DFT results

UMo₁₃P₉ (P6̄m2) was studied in r2SCAN, where its DOS(EF) equals 0.45 per eV per atom.
Within r2SCAN, ZnPd₃O₆ (Cmmm) is found to have a bulk-to-shear modulus ratio of 3.69, a P-wave velocity VP of 6.15 km s⁻¹, a shear wave velocity of 2.75 km s⁻¹, a Debye-averaged speed of sound of 3.10 km s⁻¹, a Debye temperature (ΘD) of 415 K and an amorphous limit of the lattice thermal conductivity of 1.3 W/mK.
Within r2SCAN, the (001) surface of Nb5TcNi2B6 (Cm) (no spin) is found to have a γ_surf of 3.2 J m⁻².
WNbCu₃Al₃ (P4mm) was studied in PET-OMAD-S (machine-learned potential), where its C44 equals 80.44 GPa, its Poisson's ratio from the Hill-averaged bulk and shear moduli equals 0.305, its vL (polycrystal) equals 5.416 km s⁻¹, its transverse sound velocity vt of the polycrystalline aggregate equals 2.868 km s⁻¹ and its elastic Debye temperature θD equals 395.3 K.